W3MoS8 (P-6m2, #187) | a photovoltaic cell's simulation (drift-diffusion, with HSE06's gap and AMSET on r2SCAN's bands) | optical-to-electrical conversion efficiency under 405 nm laser irradiation 23.3 % | FF (laser, λ = 405 nm) 82 % | short-circuit responsivity under a 405 nm laser 327 mA/W | Voc (405 nm laser) 0.87 V